Nb2Ti3Ir [R-3m] / revTPSS / density of states within about 0.2 eV of the Fermi level 0.979 states/eV per atom
HfNi4Pt [F-43m] / GGA-PBEsol / Poisson's ratio (Hill average) 0.295 / longitudinal speed of sound in a polycrystal 5.287 km/s / transverse speed of sound in a polycrystal 2.849 km/s / elastic Debye temperature 409.2 K